La$_2$WO$_6$ in Ccce by DFT-r2SCAN -> conventional cell volume 541.4 Å³, number of formula units Z 4, volume per atom 15.04 Å³
GeSi$_3$O$_8$ in P$\bar{4}$ by rigid-ion Morse (force field) (remark: doubtful) -> conventional cell volume (12 atoms) 215.1 Å³
Ti$_5$MoCo$_4$ in P4/mmm by EAM (force field) -> conventional cell volume 147.4 Å³, number of formula units Z 1, volume per atom 14.74 Å³
LiMnS$_2$ in C2/m by DFT-r2SCAN -> conventional cell volume 131.4 Å³, number of atoms in the cell 8, volume per atom 16.42 Å³
TiTa$_2$Ni$_3$ in P$\bar{3}$ by DFT-PBE -> conventional cell volume 254.0 Å³, number of formula units Z 3, volume per atom 14.11 Å³
Ag$_2$B$_2$S$_3$Se in C2 by DFT-r2SCAN -> conventional cell volume (16 atoms) 268.7 Å³
Cu2GaAlSe2S2 in C2 by B3LYP -> conventional cell volume 340.8 Å³, number of atoms in the cell 16
LiCd$_2$AlSe$_4$ in I$\bar{4}$ by DFT-r2SCAN -> conventional cell volume 411.2 Å³, number of atoms in the cell 16
YTi$_2$O$_5$ in Pmmn by DFT-r2SCAN -> conventional cell volume (Z = 2) 203.2 Å³
PbBi$_2$PdSe$_4$ in R$\bar{3}$m by rev-vdW-DF2 -> conventional cell volume (hexagonal axes) 630.5 Å³, number of atoms in the cell 24
Zn$_2$SSe in I$\bar{4}$2d by DFT-PBEsol -> conventional cell volume 331.4 Å³, number of atoms in the cell 16
BiFe$_2$AlO$_6$ in R3 by MACE-MPA-0 (machine-learned potential) -> conventional cell volume (hexagonal axes) 344.8 Å³, number of formula units Z 3, volume per atom 11.49 Å³
Cu2ZnI4 in Cmcm by r²SCAN+rVV10 -> conventional cell volume (Z = 4) 864.6 Å³
CuSnO2 in P4mm by rev-vdW-DF2 -> conventional cell volume 64.02 Å³, number of atoms in the cell 4
Be$_4$TeS$_3$ in Pm by r²SCAN+rVV10 -> conventional cell volume 144.1 Å³, number of formula units Z 1, volume per atom 18.02 Å³
BaSc$_2$ZnSe$_5$ in I4/mcm by DFT-PBEsol -> conventional cell volume (36 atoms) 809.5 Å³
Dy$_4$Fe$_7$P$_2$ in Pbam by DFT-PBE -> conventional cell volume (26 atoms) 435.2 Å³
AgHg2AlS4 in Ama2 by DFT-PBEsol -> conventional cell volume 740.6 Å³, number of atoms in the cell 32
InP in Cmc21 by DFT-r2SCAN -> conventional cell volume 205.9 Å³, number of atoms in the cell 8, volume per atom 25.74 Å³
BaAl2Sb2O7 in R32 by r²SCAN+rVV10 -> conventional cell volume (hexagonal axes) 610.2 Å³, number of atoms in the cell 36
cubic germanium(II) telluride in Fm$\bar{3}$m by LAK -> conventional cell volume 227.5 Å³, number of formula units Z 4, volume per atom 28.44 Å³
SmInSn$_2$ in P4/mmm by DFT-PBEsol -> conventional cell volume (Z = 1) 100.4 Å³, volume per atom 25.11 Å³
Ti$_2$Zn$_3$Al$_3$ in Pmmm by DFT-PBEsol -> conventional cell volume 117.7 Å³, number of formula units Z 1
ZrTiO4 in C2/m by SevenNet-l3i5 (machine-learned potential) -> conventional cell volume 330.4 Å³, number of atoms in the cell 24